Computed values

Formula; Symmetry; Method; Result
monoclinic K2NpSbSe4; P2/m; r²SCAN+rVV10; magnetisation 0.20 T
tetragonal RuNbO4; I41md; r2SCAN; "magnetisation 0.17 T; spin polarisation at Fermi level -100 %"
monoclinic K3Cu2CrCl9; C2/m; r²SCAN+U; "magnetisation 0.13 T; spin polarisation at Fermi level -100 %"
monoclinic KCd(CO3)2; C2/c; r2SCAN; "magnetisation 0.084 T; spin polarisation at Fermi level -100 %"
trigonal RbK2Gd(PO4)2; P-3m1; r2SCAN; magnetisation 0.37 T
orthorhombic Ni3Cu; Cmmm; r2SCAN; "magnetisation 0.49 T; spin polarisation at Fermi level -67 %"
cubic Ti3AlO; Pm-3m; r2SCAN; "magnetisation 0.24 T; spin polarisation at Fermi level 31 %"
Ti4VIr5; Pmmm; r2SCAN; "magnetisation 0.029 T; spin polarisation at Fermi level -14 %"
NiVO3; Cmcm; r2SCAN; "magnetisation 0.00 T; lead of parallel spins over the best other order -22 meV per magnetic atom"
Cs2KAmBr6; Fm-3m; r²SCAN+rVV10; magnetisation 0.17 T
orthorhombic LaY2Al; Amm2; r2SCAN; "magnetisation 0.026 T; spin polarisation at Fermi level 0.0 %"
orthorhombic Sc2CuIn3; Pmm2; r2SCAN; "magnetisation 0.010 T; spin polarisation at Fermi level -9 %"
Sc3CuN; Pm-3m; r2SCAN; "magnetisation 0.17 T; spin polarisation at Fermi level -59 %"
orthorhombic Y4CoCu3; Pmm2; r2SCAN; "magnetisation 0.038 T; spin polarisation at Fermi level -18 %"
tetragonal ScZr5Ru4; P4/mmm; r2SCAN; "magnetisation 0.16 T; spin polarisation at Fermi level 10 %"
triclinic C18H14CuN8O8S2; P-1; r²SCAN+rVV10; magnetisation 0.023 T